the cesium lanthanum fluoride CsLaF4 in P4/mmm was studied in PBEsol, harmonic, where its PBEsol first phonon gap edge ratio (upper/lower, 1 if gapless) equals 1, its PBEsol zero-point energy equals 35.3 meV per atom, its phonon entropy at 298 K calculated with the PBEsol functional equals 192.6 J/(mol K) and its harmonic C_v(298 K) from PBEsol equals 138.0 J/(mol K).
Within PBEsol, harmonic, ThNi3Zn2 in Cmmm (element: Zn) is found to have a PBEsol first phonon gap edge ratio (upper/lower, 1 if gapless) of 1, a PBEsol zero-point energy of 28.5 meV per atom, a phonon entropy at 298 K calculated with the PBEsol functional of 211.8 J/(mol K), a harmonic C_v(298 K) from PBEsol of 142.2 J/(mol K), a PBEsol zinc phonon band center of 173 cm-1 and a Zn RMS thermal displacement per Cartesian direction at 298 K from PBEsol of 0.078 Å.